Calculated properties

We ran r2SCAN+U on F6FeLiRb2 (P4/mmm) and found that its largest atomic moment is 4.04 μB, its magnetisation is 0.00 T and its lead of parallel spins over the best other order is -46 meV per magnetic atom.
We ran r2SCAN+U on Fe4LiMnO8 (C2/m) and found that its largest atomic moment is 3.95 μB, its magnetisation is 0.32 T and its lead of parallel spins over the best other order is -234 meV per magnetic atom.
We ran r²SCAN on LaEu2Pd4As4 (Pmmm) (remark: the magnetic order is undecided) and found that its largest atomic moment is 6.77 μB, its magnetisation is 0.70 T, its size of the spin polarisation at Fermi level is 56 % and its lead of parallel spins over the best other order is 3 meV per magnetic atom.
We ran r2SCAN+U on Ca2MnO6Ta (P21/m) and found that its largest atomic moment is 3.39 μB, its magnetisation is 0.00 T and its lead of parallel spins over the best other order is -3 meV per magnetic atom.